LiBS3 in Pnma by r2SCAN+rVV10 => energy of formation -0.73 eV/atom
CaSc2VO6 in #1 by r2SCAN+U => quadrupole coupling size (V) 8.42 MHz, highest NQR line (V) 1.80 MHz
Sr5Ge2N6 in C2/c by DFT-r2SCAN => mean Bader basin volume (Sr) 18.6 Å³, mean Bader basin volume (Ge) 9.8 Å³, mean Bader basin volume (N) 19.1 Å³
alpha-SrSiO3 in C2/c, +1.6% biaxial strain in the (100) plane, other dimensions held by rigid-ion Morse (force field) => lowest optical phonon at the zone centre (negative if imaginary) 61.28 cm⁻¹
La6RuIr2Pd in #146 by DFT-r2SCAN (remark: metallic, and in good metals electrons carry most of the heat) => bulk over shear modulus 2.87, longitudinal sound speed 3.09 km/s, transverse sound speed 1.51 km/s, mean sound speed 1.69 km/s, Debye temperature 162 K, minimum lattice thermal conductivity 0.35 W/(m K)
MgZrPdAg in F-43m by PET-OMat-S (machine-learned potential) => lowest optical phonon at the zone centre (negative if imaginary) 71.18 cm⁻¹
Ba2PbTe3 in #71 by r2SCAN+rVV10 => calculated least direct gap 1.97 eV, calculated band gap with spin-orbit coupling 1.46 eV
Mg2CuInS4 in I-42m by DFT-PBEsol => energy of formation -0.96 eV/atom
Sr4Ca5La in #123 by DFT-r2SCAN => energy above hull 43 meV/atom, cohesive energy 2.12 eV/atom, density 2.39 g/cm³
NaBeAs in #129 by PET-OMat-S+D3(BJ) (machine-learned potential) => lowest optical phonon at the zone centre (negative if imaginary) 104.3 cm⁻¹, mean lattice thermal conductivity at 300 K 9.844 W/(m K), lattice thermal conductivity across the c axis at 300 K 12.53 W/(m K), lattice thermal conductivity along the c axis at 300 K 4.469 W/(m K), mean lattice thermal conductivity at 300 K with a single isotope of each element 9.844 W/(m K)
NaFe(SO4)2 in C2/m by DFT-HSE06 => calculated band gap 3.50 eV
Ba3GeO in #62, electron carriers by HSE06 with spin–orbit coupling => highest power factor over relaxation time (with a coefficient of at least 100 microvolt per K, 300 K) 2.8 ×10¹⁰ W/(m K² s), highest power factor over relaxation time (with a coefficient of at least 100 microvolt per K, 600 K) 15 ×10¹⁰ W/(m K² s)
BaSr5O6 in #12 by DFT-r2SCAN => bulk modulus 89 GPa
ZnNbPt2 in P4/mmm by DFT-PBEsol => lowest optical phonon at the zone centre (negative if imaginary) 91.40 cm⁻¹
titanium monosulfide in #187 by DFT-r2SCAN => nearest neighbours (Ti–S) 2.48 Å
Ba2InTe4 in #11 by DFT-HSE06 (remark: doubtful: it includes the strain energy of another functional's geometry) => energy of formation -1.32 eV/atom